Computed values

formula; space group; case; method; remark; result; lab value
BaGa4; I4/mmm; -; r²SCAN; -; "highest phonon frequency 205 cm-1; mean phonon frequency 122 cm-1; Debye temperature of the mean phonon frequency 234 K; widest phonon gap 8 cm-1; zero point energy 22.7 meV/atom; isochoric specific heat at 298 K 0.290 J/(g K)"; -
V₂Cu₂C; R-3m; -; HSE; -; "density of states within about 0.2 eV of the Fermi level 0.539 states/eV per atom; elastic constant C11 204.9 GPa; elastic constant C12 179.6 GPa; elastic constant C13 124.7 GPa; elastic constant C33 213.6 GPa; elastic constant C44 45.46 GPa"; -
V₂Rh₃Pt₃; Pm; -; r²SCAN; -; net moment 0.01 μB per atom; -
YSc₂Cu₂; Cmcm; -; r²SCAN; -; "permittivity at 633 nm (ε1) -2.7; permittivity at 633 nm (ε2) 11"; -
Hf₂ON₂; P1; S replacing N (S_N), Wyck. 1a, frac. coords. 0.5 0.26 0.03; r2SCAN with HSE06 band edges; -; transition level above valence band (+1/-1) 2.92 eV; -
lanthanum orthoferrite (LaFeO₃); -; (001) surface plane; r2SCAN+U+rVV10; -; surface energy 1.50 J/m²; -
BeZnSn₂As₄; I-4; Zn vacancy defect (Vac_Zn); r2SCAN with HSE06 band edges; further charges may be stable; "zero phonon line (electron capture at charge 0) 0.79 eV; relaxation energy (electron capture at charge 0) 1.00 eV"; -
HgPuCl₆; C2/m; -; r2SCAN+rVV10; -; "hole mass (along [10−1]) 0.77 m_e; hole mass (along [101]) 4.3 m_e; hole mass (along b) 20 m_e"; -
Ca₂Ge₇O₁₆; P-4b2; Ca vacancy defect (Vac_Ca); r2SCAN with HSE06 band edges; further charges may be stable; "transition level above valence band (+3/+2) 0.37 eV; transition level below conduction band (+3/+2) 4.68 eV; transition level above valence band (+2/+1) 0.78 eV; transition level below conduction band (+2/+1) 4.28 eV; transition level above valence band (+1/0) 0.93 eV; transition level below conduction band (+1/0) 4.13 eV"; -
YFe4P12; Im-3; -; r²SCAN; -; "shear modulus 127 GPa; Young's modulus 303 GPa; Poisson ratio 0.20; density 4.87 g/cm³; hydrostatic bulk modulus 166 GPa; universal anisotropy index 0.01"; bulk modulus = 144 GPa (filled skutterudite)
Fr₂CuF₆; Fm-3m; -; r²SCAN; -; "spin polarisation near the Fermi level 99.74 %; largest spin moment on one atom 0.623 μB"; -
ZnAl₄O₇; C2/c; -; r²SCAN; -; "electron Frohlich coupling 2.97; electron polaron binding 172 meV; electron polaron mass 0.77 m_e; mean longitudinal polar phonon 56 meV"; -
Ba₃SrS₄; Cmmm; n-type carriers; r2SCAN+SOC; -; "Seebeck coefficient at 300 K (doping 1e+18 per cm³) -499 μV/K; Seebeck coefficient at 300 K (doping 1e+19 per cm³) -304 μV/K; Seebeck coefficient at 300 K (doping 1e+20 per cm³) -131 μV/K; Seebeck coefficient at 300 K (doping 1e+21 per cm³) -33 μV/K"; -
P₂N₆H₁₀S; P2₁/c; -; r2SCAN+rVV10; -; "electron mass (at 10° from the normal to the ab plane) 0.46 m_e; electron mass (along b) 0.47 m_e; electron mass (at 10° from a) 0.51 m_e"; -
Ca₅Pb₃; P6₃/mcm; -; r²SCAN; -; resistivity times mean free path along worst axis 70.5 ×10⁻¹⁶ Ω m²; -
Ti₂SiC MAX phase; -; -; r²SCAN; -; "nearest neighbours (Ti–C) 2.11 Å; nearest neighbours (Ti–Si) 2.68 Å"; -